LaBiCu₂O₂S₂ [No. 99], vacant La site, under the most favorable growth conditions for the defect by r²SCAN with HSE06 band edges (remark: further charges may be stable) => formation energy with Fermi level at valence band top (charge -3) 4.16 eV
Sc2In2YN5 [R-3m] by PET-OMAD-S (machine-learned potential) => energy of formation -1.12 eV per atom
LaCo₂Al₂B [No. 123] by r²SCAN => mean interband ε2 from 800 to 2500 nm 23
Ta₂NbW₃ (0 1 0) surface [No. 65], 13.6 Å thick film by MACE-MPA-0 (machine-learned potential) => surface energy 2.86 J/m²
NiCu₅Ge₂ [No. 55] by r²SCAN => interband ε2 (3 eV) 9.0, interband ε2 (5 eV) 8.5
CaPt₃Al₆ [No. 11] by r²SCAN => states at the Fermi level 0.28 per eV per atom
Ba₂Cu₂Zn₃ [No. 12] by r²SCAN => states at the Fermi level per eV per atom of its element (Ba 5d) 1.06, states at the Fermi level per eV per atom of its element (Cu 3d) 0.088, states at the Fermi level per eV per atom of its element (Zn 3d) 0.007
Sn(110) on top of Sr₃SnO(110), lattice match 2 by r²SCAN+rVV10 => work of separation 1.26 J/m², shortest distance across 2.83 Å, contact potential 2.39 eV
AgV₂S₄ [No. 156] by r²SCAN+rVV10 => volume 17.0 Å³ per atom
full-Heusler Pd₂HfIn by r²SCAN => reflectance (450 nm) 37 %, reflectance (550 nm) 31 %, reflectance (633 nm) 49 %, reflectance (650 nm) 53 %
BaBi₃ [No. 221] by PBEsol+SOC => plasma energy 4.6 eV, root mean square Fermi speed 0.67 ×10⁶ m/s, states of both spins at Fermi level 0.58 per eV per atom, electron phonon coupling lambda 1.35, transport electron phonon coupling 1.44, phonon energy below which half of the transport coupling lies 3.9 meV
BaMg₂V₂O₈ [No. 142], for T = 600 K by r²SCAN => lattice thermal conductivity (a) 1.6 W/(m K), lattice thermal conductivity (b) 1.6 W/(m K), lattice thermal conductivity (c) 2.6 W/(m K)
Cu₂SnP [No. 59] by r²SCAN => electrons per atom (filled shells, P 3p) 3.9, band centre from the Fermi level (filled shells, P 3p) -3.92 eV
OsBr₂F₂ [No. 65] by HSE => calculated band gap 2.46 eV
CrRuP [No. 62], 7.5 GPa by r²SCAN => onset of strong absorption (10 per μm) 1.004 eV, reflectance at 589 nm 54.70 %, refractive index at 589 nm 4.896, extinction coefficient at 589 nm 2.910, refractive index at 193 nm 1.934, extinction coefficient at 193 nm 2.008
NiAu₂CuSn₂ [No. 71], +2.25% [001] uniaxial strain by PET-OMat-S (machine-learned potential) => lowest optical phonon at the zone centre (negative if imaginary) 48.39 cm⁻¹